Calculated properties

| Crystal | Space group | Theory | Remark | Result |
|---|---|---|---|---|
| BiAuS2 | P1 | r²SCAN+rVV10 | - | effective mass of holes in a direction inclined at 17° to [1−10] 0.34 m₀; effective mass of holes in a direction inclined at 12° to [110] 2.3 m₀; m* of holes at 9° from the normal to (001) 2.5 m₀ |
| SnHgS2 | R3m | r2SCAN | - | polycrystalline transverse sound velocity 1.427 km s⁻¹; θD^el 159.7 K |
| iron ruthenium bromide (FeRuBr6) | Cm | r²SCAN+U+rVV10 | - | net magnetization 0.0 μ_B/atom |
| Sr2MgIr2 | Immm | r2SCAN | - | wavelength at the reflectance minimum 420 nm; R at the reflectance dip 40 % |
| GeO8Ti3 | C222 | r2SCAN | signs depend on the cell's orientation | electro-optic coefficient r63 -6.55 pm/V; electro-optic coefficient r41 -5.27 pm/V; electro-optic coefficient r52 -3.48 pm/V |
| Ag-Au-In compound Ag2AuIn | P4/mmm | MACE-MPA-0 (machine-learned potential) | - | elastic constant C44 20.98 GPa; Poisson's ratio (Voigt–Reuss–Hill average) 0.396 |
| GeN2SnV4 | P-6m2 | r2SCAN | - | optical dielectric constant (real part, 633 nm) -1.2; imaginary part of the relative permittivity at 633 nm 16 |
| Sc8RhSn2 | Immm | r2SCAN | - | Sc-3d N(EF) per eV per Sc atom 0.76; Rh-4d N(EF) per eV per Rh atom 0.21; Sn-5s N(EF) per eV per Sn atom 0.009; Sn-5p N(EF) per eV per Sn atom 0.11 |
| titanium oxide (Ti6O) | P-31c | linear response in r²SCAN | - | electron-phonon mass enhancement parameter λ 0.48 |
| CrV2O4 | P1 | r2SCAN | the magnetic order is undecided | net magnetization 0.3 μ_B/atom |
| CrIr2 | Cmcm | r2SCAN | - | highest magnetic moment on any atom 2.61 μB; magnetic polarization J 0.14 T; magnitude of the spin polarisation P at the Fermi energy 9 %; lowest energy among non-FM spin configurations, referenced to FM -175 meV per magnetic atom |
| Al2BGaN4 | P2_1 | r2SCAN | - | V/N 10 Å^3/atom |